Calculated properties

- Sb3Ga3N5As (P3m1): DFT (PBEsol) unit cell volume (12 atoms) 208.0 Å³
- ordered Hf₀.₂₅Zr₀.₇₅Ag₂ (Immm, no. 71): DFT (r2SCAN) unit cell volume (24 atoms) 449.4 Å³
- B2AsSb (P-4m2): DFT (LDA) unit cell volume (Z = 1) 60.94 Å³
- Hf₂NbN₂ (I4/mmm, no. 139): DFT (r2SCAN) unit cell volume (Z = 2) 133.1 Å³